Calculated properties

DFT (r2SCAN) predicts that CoP3 [Im-3] has a cell volume of 456.6 Å³ and a number of atoms in the cell of 32.

DFT (r2SCAN) predicts that tetragonal C5 Th4 [I$\bar{4}$2d] has a cell volume of 608.4 Å³, a number of atoms in the cell of 36 and a volume per atom of 16.90 Å³.

BEEF-vdW predicts that h-YMnO$_3$ [P6$_3$cm] has a cell volume of 383.1 Å³, a number of formula units Z of 6 and a volume per atom of 12.77 Å³.

DFT (r2SCAN) gives cubic Ac1 Al1 O3 [Pm$\bar{3}$m] a cell volume of 57.65 Å³ and a number of atoms in the cell of 5.

BLYP gives monoclinic Re4 Si7 [Cm] a cell volume of 642.4 Å³ and a number of formula units Z of 4.

r2SCAN+rVV10 gives ramsdellite TiO2 [Pnma] a cell volume of 133.3 Å³, a number of formula units Z of 4 and a volume per atom of 11.11 Å³.

r2SCAN+SOC gives orthorhombic N2 Ru1 Ti1 V2 [Imm2] a cell volume (12 atoms) of 131.3 Å³.

DFT (PBEsol) predicts that monoclinic Hg2 Pb3 S5 [C2/m] has a cell volume of 470.2 Å³ and a number of atoms in the cell of 20.